Simulation summary

compound; space group; case; theory; remark; result
Si2(CN2)N2; Aea2; Mo interstitial, in equilibrium with the phases into which the crystal would decompose; r²SCAN with HSE06 band edges; -; "defect formation energy of the -3 charge state for E_F at the valence band edge 18.43 eV; defect formation energy of the -4 charge state for E_F at the valence band edge 23.95 eV"
calcium tin selenide CaSn3Se4; Pm; -; r²SCAN+rVV10; -; bulk modulus under hydrostatic loading 38.9 GPa
intermetallic CaAg3Al2; P6/mmm; -; r²SCAN; -; atomic volume 19.7 Å^3/atom
Ba3AsN; P63/mmc; mobile electrons; r²SCAN with spin–orbit coupling; The undoped crystal's own electrons and holes change the coefficient by 10 μV/K or more up to 10¹⁸ per cm³ at 900 K, and the second set's often at heavier doping and lower temperature too. Those values hang on the gap, and on giving electrons and holes the same relaxation time. r2SCAN usually makes a gap too narrow. HSE06 gives these bands a gap of 1.40 eV; maximum PF/τ at 600 K with a Seebeck coefficient of at least 100 μV/K in magnitude 18 ×10¹⁰ W/(m K² s)